First-principles data

We ran r2SCAN on Sc₁₂C₅N [#12] and found that its electron population outside the atomic regions per formula unit is 0.82.

We ran r2SCAN on Sc6Ni2N [P21/c] and found that its electron population outside the atomic regions per formula unit is 0.61.

When Y₃Ni₆Ge₂ [#229] is calculated with r2SCAN, the electron population outside the atomic regions per formula unit is 0.24.

We ran r2SCAN on Ba6Ge2N [P21/c] and found that its electron population outside the atomic regions per formula unit is 0.33.

We ran r2SCAN on Ba₈Si₆Bi [#60] and found that its electron population outside the atomic regions per formula unit is 0.14.

When Sc₅Cu₂Sb [#140] is calculated with r2SCAN, the electron population outside the atomic regions per formula unit is 0.26.

When Sc₄CoAg [#216] is calculated with r2SCAN, the electron population outside the atomic regions per formula unit is 0.31.

When Sr₆Se₅ [#12] is calculated with r²SCAN+rVV10, the electron population outside the atomic regions per formula unit is 0.88.

We ran r2SCAN on Ba₈Sr₂Au [#12] and found that its electron population outside the atomic regions per formula unit is 0.30.

When Y₂OI₃ [#12] is calculated with r²SCAN+rVV10, the electron population outside the atomic regions per formula unit is 0.17.

When Y₅Ge₃ [#140] is calculated with r2SCAN, the electron population outside the atomic regions per formula unit is 0.29.

When Y₆P₅ [#12] is calculated with r2SCAN, the electron population outside the atomic regions per formula unit is 0.33.

When Y₁₇Al₁₂ [#217] is calculated with r2SCAN, the electron population outside the atomic regions per formula unit is 0.80.

We ran r2SCAN on Zr₈Ti [#139] and found that its electron population outside the atomic regions per formula unit is 0.02.

When Y₃Ag₄ [#139] is calculated with r2SCAN, the electron population outside the atomic regions per formula unit is 0.21.

When Ba₆MgCu₂ [#71] is calculated with r2SCAN, the electron population outside the atomic regions per formula unit is 0.29.